Computed values

## LuScPd2 in #225
DFT (PBEsol) results
volume of the conventional unit cell (16 atoms): 295.7 Å³

## HfSnO4 in #8
MACE-MPA-0 (machine-learned potential) results
cell volume (24 atoms): 351.6 Å³